First-principles data

Task: estimate the PBEsol result for RbCN (R3m).
Answer: unit cell volume (hexagonal axes) 190.5 Å³ and number of formula units Z 3

Task: estimate the r2SCAN result for YLa5Se4 (I4/m).
Answer: unit cell volume (Z = 2) 598.9 Å³

Q: What does r2SCAN+rVV10 give for Ba3NaN (P63/mmc)?
A: The unit cell volume is 426.8 Å³, the number of atoms in the cell is 10 and the volume per atom is 42.68 Å³.

Q: What does r2SCAN give for Ni2InCa2 (Immm)?
A: The unit cell volume is 208.3 Å³, the number of formula units Z is 2 and the volume per atom is 20.83 Å³.

Q: What does CHGNet 0.3.0+D3(BJ) (machine-learned potential) give for InS (P-6m2)?
A: The unit cell volume (Z = 4) is 209.0 Å³.

Task: estimate the PBEsol result for GaBAs2 (P-4m2).
Answer: unit cell volume 71.33 Å³, number of formula units Z 1 and volume per atom 17.83 Å³

Task: estimate the r2SCAN result for YbLiSe2 (R-3m).
Answer: unit cell volume (hexagonal axes, 12 atoms) 265.9 Å³

Q: What does HSE06 give for Zn2CdMg2S5 (Cmc21)?
A: The unit cell volume is 883.2 Å³ and the number of atoms in the cell is 40.

Q: What does PBEsol give for Re2BiCsO8 (P-3m1)?
A: The unit cell volume is 261.2 Å³, the number of atoms in the cell is 12 and the volume per atom is 21.77 Å³.

Q: What does PBEsol give for InRhIrTi (I-4m2)?
A: The unit cell volume is 122.7 Å³, the number of formula units Z is 2 and the volume per atom is 15.34 Å³.

Task: estimate the r2SCAN+rVV10 result for RhSbSe (P213).
Answer: unit cell volume (12 atoms) 238.3 Å³

Task: estimate the PBEsol result for CaFeCoP2 (I-4m2).
Answer: unit cell volume (Z = 2) 136.0 Å³

Q: What does PBEsol give for AlNi4As3 (P-6m2)?
A: The unit cell volume (8 atoms) is 110.0 Å³.

Task: estimate the RPBE result for wurtzite ZnO.
Answer: unit cell volume 51.32 Å³ and number of formula units Z 2

Q: What does vdW-DF-C09 give for HgZnSSe (P3m1)?
A: The unit cell volume is 95.37 Å³ and the number of formula units Z is 1.

Task: estimate the r2SCAN result for AlKBr4 (I41/a).
Answer: unit cell volume 817.0 Å³, number of formula units Z 4 and volume per atom 34.04 Å³

Q: What does r2SCAN give for Ta4NiGa (P4/mcc)?
A: The unit cell volume (Z = 2) is 193.8 Å³.

Q: What does r2SCAN+rVV10 give for NaY2InS4 (P2/m)?
A: The unit cell volume (8 atoms) is 193.3 Å³.

Q: What does MACE-MPA-0 (machine-learned potential) give for NbScSr2O6 (I4/m)?
A: The unit cell volume (20 atoms) is 271.4 Å³.

Q: What does r2SCAN give for PrCuGa3 (I4mm)?
A: The unit cell volume (Z = 2) is 185.9 Å³.

Task: estimate the PBEsol result for TiCrRu5Ir (Amm2).
Answer: unit cell volume 215.1 Å³ and number of formula units Z 2

Task: estimate the r2SCAN result for InAg (P3m1).
Answer: unit cell volume 167.6 Å³ and number of atoms in the cell 8

Task: estimate the r2SCAN+rVV10 result for C6H4Br2ClN (P21/c).
Answer: unit cell volume (Z = 4) 754.9 Å³

Q: What does r2SCAN+D3(BJ)+SOC give for W2CSe2 (R-3m)?
A: The unit cell volume (hexagonal axes, 15 atoms) is 252.8 Å³ and the volume per atom is 16.86 Å³.

Task: estimate the LDA result for L10 NiCu (P4/mmm) (remark: doubtful).
Answer: unit cell volume (Z = 1) 20.75 Å³

Task: estimate the MACE-MPA-0+D3(BJ) (machine-learned potential) result for CsLiTa2O6 (Amm2).
Answer: unit cell volume 268.1 Å³ and number of atoms in the cell 20

Q: What does r2SCAN give for OsMo2Ta3 (P-3m1)?
A: The unit cell volume (6 atoms) is 98.16 Å³ and the volume per atom is 16.36 Å³.

Task: estimate the r2SCAN+rVV10 result for HfC2N4 (Pbcn).
Answer: unit cell volume (28 atoms) 421.4 Å³

Q: What does MACE-MPA-0 (machine-learned potential) give for Al2Ga2InAs5 (Cm)?
A: The unit cell volume is 492.4 Å³ and the number of formula units Z is 2.

Q: What does PBEsol give for Zn5CdSe4Te2 (P31m)?
A: The unit cell volume is 301.3 Å³ and the number of formula units Z is 1.

Q: What does r2SCAN give for ZrHf2Mg (P4mm)?
A: The unit cell volume (Z = 1) is 90.43 Å³.

Q: What does HSE06 give for HfSc2N2 (Immm)?
A: The unit cell volume (Z = 2) is 138.7 Å³ and the volume per atom is 13.87 Å³.